Calculations on orthorhombic ordered Mg0.5Zn0.5O [Pna2_1] with DFT (r2SCAN) yield a volume of 11.8 Å³/atom.
With r2SCAN+U+rVV10, we obtain for BeCo2O4 [P63mc] a volume of 8.1 Å³/atom.